Task: estimate the r2SCAN result for triclinic BaGeO₃ in P-1.
Answer: hole mass 6° off the a-axis 3.6 m_0, hole mass 15° off [011] 16 m_0 and hole mass 5° off [01−1] 37 m_0

Task: estimate the r²SCAN+rVV10 result for Cu2CdSiTe2Se2 in Fmm2.
Answer: a-axis lattice thermal conductivity at 300 K (r2SCAN, phonon BTE) 3.44 W/mK, b-axis κ_l at T = 300 K obtained by solving the BTE with the r²SCAN functional 3.35 W/mK, lattice thermal conductivity κ_L in the c direction at 300 K from the phonon BTE with the r2SCAN functional 2.79 W/mK, mean free path above which phonons carry half of the heat at 300 K (Boltzmann transport, r²SCAN) 98.9 nm, average lattice thermal conductivity κ_L at 300 K without isotope scattering (Boltzmann transport equation, r2SCAN) 3.22 W/mK and four-phonon contribution to the total scattering rate of heat-carrying phonons at 300 K (BTE, r2SCAN) 17.1 %

Task: estimate the r²SCAN with HSE06 band edges result for Mg at the Ga position in triclinic ordered Ga₁.₇₅Al₀.₂₅O₃ in P-1 (atomic position 2i: 0.28, 0.04, 0.04) (remark: further charges may be stable).
Answer: 0–0 transition energy for electron capture starting from charge state 0 3.08 eV, Franck-Condon shift d_FC for capture of an electron by a center of charge 0 1.16 eV, mean phonon energy ħω for electron capture at q = 0 57 meV, lower-bound estimate of the Huang–Rhys parameter S for electron trapping in charge state 0 20.2, classical electron capture barrier for charge state 0 0.80 eV and emission peak energy for radiative electron capture in charge state 0 1.92 eV

Task: estimate the r²SCAN+U and HSE06 result for monoclinic F₁₁Fe₆O in Cm.
Answer: highest polar longitudinal optical phonon frequency 740 1/cm

Task: estimate the r2SCAN result for the (001) facet of monoclinic KOTl in C2/m (top layer Tl, then O).
Answer: mean of the two principal surface stresses (tension positive) 0.3 N/m

Q: What does r²SCAN+rVV10 give for triclinic C₂₂H₂₈N₂O₄ in P-1?
A: The elastic constant C44 is 4.5 GPa, the elastic constant C55 is 13.3 GPa, the elastic constant C66 is 7.9 GPa, the elastic constant C14 is -1.8 GPa, the elastic constant C15 is 13.6 GPa and the elastic constant C16 is -5.0 GPa.

Task: estimate the r2SCAN result for orthorhombic In in Cmcm.
Answer: CIELAB lightness 96, CIELAB a* 0.00, b* coordinate in CIELAB colour space 0.00 and C* 1

Task: estimate the HSE06 result for Zr2SeS3 in Pmn21.
Answer: calculated minimum direct band gap 1.58 eV and calculated E_g^SOC 1.46 eV

Task: estimate the r2SCAN result for Ba3Sr2In3 in Immm.
Answer: elastic constant C11 33.6 GPa, elastic constant C12 12.8 GPa, elastic constant C13 14.2 GPa, elastic constant C22 39.4 GPa, elastic constant C23 7.5 GPa and elastic constant C33 29.7 GPa

Q: What does r²SCAN+rVV10 give for RbAgAuBr6 in P1?
A: The net spin moment is 0.11 μ_B/atom.

Task: estimate the r2SCAN result for monoclinic CaRu₂Si₄Sr in Pm.
Answer: average interband contribution to Im(ε) in the 800–2500 nm range 20

Task: estimate the r²SCAN + spin-orbit coupling result for P2Br4 in P-1.
Answer: VB spin splitting 0.00 meV, valence-band spin-splitting coefficient α 0.00 eV Å, magnitude of the conduction-band spin splitting 0.00 meV and spin-splitting parameter α of the conduction band 0.00 eV Å